DFT-r2SCAN run on Cu₂NiH (P4/nmm) finished: net moment = 0.00 μB per formula unit
DFT-PBEsol run on Sc3AsTe (Pnma) finished: magnetic moment per formula unit = 0.00 μB